Calculated properties

When La3BeScS7 (P63) is calculated with DFT-r2SCAN, the in-plane (ab) hole effective mass is 1.2 mₑ and the c-axis hole mass mh,c is 0.91 mₑ.
When tetragonal Ruddlesden-Popper Sr₃Hf₂O₇ is calculated with DFT-r2SCAN, the in-plane (ab) hole effective mass is 2.6 mₑ and the c-axis hole mass mh,c is 1.3 mₑ.